First-principles data

formula  space group  method  result
CuCoLa2Mg  P4/mmm, tetragonal  PBEsol  conventional cell volume 125.5 Å³; number of formula units Z 1
Ge2TaSe4  P-6m2, hexagonal  r2SCAN+rVV10  conventional cell volume (Z = 1) 170.8 Å³
VCr2As2I2  C2/m, monoclinic  PBEsol  conventional cell volume (Z = 2) 313.4 Å³
Ni6ScGe4  R-3m, rhombohedral  r2SCAN  conventional cell volume (hexagonal axes) 419.4 Å³; number of atoms in the cell 33